DFT results

Formula & Symmetry & Theory & Remark & Result \\
\hline
orthorhombic AgPd2Ca2 & No. 71 & r2SCAN meta-GGA & - & calculated band gap 0.00 eV \\
amorphous HfO2-Al2O3-ZrO2 (25 mol% Al2O3 and 22.5 mol% ZrO2, balance HfO2) & - & r²SCAN with HSE06's shift & a learned potential made the glass & calculated Tauc optical gap 5.451 eV; refractive index at 633 nm 1.974 \\